DFT results

BaCdOSe in P63mc / r2SCAN+rVV10 / shear modulus 21.7 GPa / Young's modulus 57.3 GPa / Poisson ratio 0.32 / density 5.73 g/cm³ / hydrostatic bulk modulus 52.2 GPa / universal anisotropy index 0.20
Y2TiFeSi2 in P-4m2 / r2SCAN meta-GGA / shear modulus 55.0 GPa / Young's modulus 138 GPa / Poisson ratio 0.25 / density 4.81 g/cm³ / hydrostatic bulk modulus 92.0 GPa / universal anisotropy index 0.65